{"formula": "c-boron nitride", "case": "Mg_{B}-V_{N}", "xc": "PBE0", "double donor level (+2/+1) above Ev [eV]": 1.01, "donor level (+1/0) above Ev [eV]": 1.44, "acceptor level (0/-1) above Ev [eV]": 4.97, "double acceptor level (-1/-2) above Ev [eV]": 6.07}
{"formula": "RhPBr₂", "sg": "#156", "xc": "r2SCAN+rVV10", "B/G ratio": 2.20, "longitudinal speed of sound [km s⁻¹]": 3.48, "shear sound velocity [km s⁻¹]": 1.85, "average sound velocity [km s⁻¹]": 2.07, "ΘD [K]": 221, "minimum lattice thermal conductivity [W m⁻¹ K⁻¹]": 0.51}
{"formula": "B2 FeCo", "xc": "r²SCAN", "electronic DOS in a window of about ±0.2 eV centered on the Fermi energy [states/eV per atom]": 0.339, "mean Fermi speed [10⁵ m/s]": 6.722, "spin polarisation near the Fermi level [%]": -23.89, "maximum site-projected spin moment [μ_B]": 3.095, "measured": "ordered moment = 3 μB (CuZn type, for Fe, ordered state)"}
{"formula": "RuZrN", "sg": "#129", "xc": "PBEsol+DMFT", "computed band-gap energy [eV]": 0.00}
{"formula": "CoPd2PtTe6", "sg": "R-3", "case": "at 1 GPa", "xc": "r²SCAN", "length of lattice vector a [Å]": 6.926, "unit cell dimension c [Å]": 16.56, "volumetric mass density [g cm⁻³]": 8.923, "⟨dNN⟩ [Å]": 2.610, "shortest Co nearest-neighbour distance [Å]": 2.563, "distance from Co to its farthest first-shell neighbor [Å]": 2.563}
{"formula": "GdRu4Sn6", "sg": "I-42m", "case": "(100) surface, 10.2 Å film", "xc": "GGA-PBEsol", "⟨dNN⟩ [Å]": 2.641, "geometric slab thickness excluding atomic radii [Å]": 9.134, "shortest interatomic contact [Å]": 2.420}
{"formula": "Ag₃K₂FrP₂", "sg": "#166", "xc": "r2SCAN+rVV10", "effective mass of electrons in the (001) plane [m_0]": 0.24, "electron effective mass along the c axis [m_0]": 0.41}
{"formula": "AlMn₃Cr₂", "sg": "#123", "xc": "rMS-RPBEl", "electronic DOS in a window of about ±0.2 eV centered on the Fermi energy [states/eV per atom]": 0.479}
{"formula": "Fr4MnSb2Cl12", "sg": "R-3m", "xc": "r2SCAN+U+rVV10", "effective mass of electrons in the (001) plane [m_0]": 0.70, "electron effective mass along the c axis [m_0]": 1.0}
{"formula": "Y3SbO7", "sg": "Cmcm", "xc": "r2SCAN shifted to the HSE06 gap", "refractive index n along [100] at λ = 589 nm": 1.95, "nb(589 nm)": 1.95, "nc(589 nm)": 1.94}
{"formula": "SnNi₃Se₂S₂", "sg": "#5", "xc": "r²SCAN", "stiffness coefficient c44 [GPa]": 36.4, "stiffness coefficient c55 [GPa]": 16.1, "stiffness coefficient c66 [GPa]": 30.5, "stiffness coefficient c15 [GPa]": -9.6, "stiffness coefficient c25 [GPa]": -2.2, "stiffness coefficient c35 [GPa]": 5.1}
{"formula": "La6Sb3Se2S", "sg": "C2/m", "case": "+3% uniaxial strain along [010]", "xc": "r²SCAN", "distance from La to its farthest first-shell neighbor [Å]": 3.260, "mean transverse strain ε_trans [%]": -0.296}
{"formula": "Co₇Ce₂B₃", "sg": "#191", "xc": "r²SCAN", "volume magnetization μ0M [T]": 0.32}
{"formula": "CoMgGeO₄", "sg": "#74", "xc": "r2SCAN+U", "electron DOS mass mde [m_0]": 0.37, "effective conduction band density of states (300 K) [cm^-3]": 5.7e+18, "energy distance to the next-lowest conduction band with the same spin orientation [eV]": 0.98, "effective mass of a hole (m*h) [m_0]": 2.4, "valence-band density-of-states effective mass [m_0]": 3.2, "VB effective density of states at room temperature [cm^-3]": 1.4e+20}
{"formula": "ruthenium monosilicide (100) contacted by chromium(100)", "xc": "r2SCAN+rVV10 with HSE06 band edges", "remark": "this method failed a lab check: a barrier's change between two metals on one substrate", "n-type Schottky barrier height [eV]": 0.445, "p-type Schottky barrier height [eV]": 0.252}
{"formula": "Zn₁₇Ti₂", "sg": "#166", "xc": "r²SCAN", "formation enthalpy [eV atom⁻¹]": -0.07}
{"formula": "Rh₅V₂Ti", "sg": "#55", "xc": "r²SCAN", "Ti 3d orbital occupancy per atom": 2.7, "normalized first moment of the occupied Ti 3d projected density of states about EF [eV]": -2.98, "V 3d orbital occupancy per atom": 3.7, "normalized first moment of the occupied V 3d projected density of states about EF [eV]": -2.40, "Rh 4d orbital occupancy per atom": 8.3, "normalized first moment of the occupied Rh 4d projected density of states about EF [eV]": -3.22}
{"formula": "NbCo2B4", "sg": "Immm", "xc": "r²SCAN", "K0 [GPa]": 304}
{"formula": "MnK₂P₂S₆", "sg": "#14", "xc": "r2SCAN+rVV10", "splitting between the top valence band and the next same-spin band [eV]": 0.00}
{"formula": "Ta₂YLaO₈", "sg": "#3", "xc": "GGA-PBEsol", "average volume per atom [Å³ per atom]": 12.8}
{"formula": "Co4CuAl5", "sg": "R-3m", "case": "+2% biaxial strain in the (0001) plane", "xc": "CHGNet 0.3.0 (machine-learned potential)", "average volume per atom [Å³ per atom]": 12.2}
{"formula": "NaRb₂P", "sg": "#194", "case": "-1.5% biaxial strain in the (0001) plane", "xc": "DFT-LDA", "computed band-gap energy [eV]": 0.38}
{"formula": "Nb₄SnBa₆O₁₈", "sg": "#166", "xc": "r²SCAN", "electron DOS mass mde [m_0]": 5.5, "effective conduction band density of states (300 K) [cm^-3]": 3.2e+20, "ΔE to next CB [eV]": 0.00, "effective mass of a hole (m*h) [m_0]": 4.8, "valence-band density-of-states effective mass [m_0]": 8.0, "VB effective density of states at room temperature [cm^-3]": 5.6e+20}
{"formula": "C16H8Cl2Cu2N4O2", "sg": "P-1", "case": "electrons", "xc": "r2SCAN+SOC", "remark": "The undoped crystal's own electrons and holes change the coefficient by 10 μV/K or more up to 10¹⁹ per cm³ at 300 K, up to 10²⁰ at 600 K and up to 10²¹ at 900 K, and the second set's often at heavier doping and lower temperature too. Those values, of which some even have their sign reversed, hang on the gap, and on giving electrons and holes the same relaxation time. r2SCAN usually makes a gap too narrow. HSE06 gives these bands a gap of 0.80 eV; The electrons are so heavy that they may hop rather than move in bands, which the calculation assumes", "thermoelectric power (TEP) at 900 K with doping of 1e+18 per cubic centimetre [μV K⁻¹]": 142, "thermoelectric power (TEP) at 900 K with doping of 1e+19 per cubic centimetre [μV K⁻¹]": 140, "thermoelectric power (TEP) at 900 K with doping of 1e+20 per cubic centimetre [μV K⁻¹]": 119, "thermoelectric power (TEP) at 900 K with doping of 1e+21 per cubic centimetre [μV K⁻¹]": -22}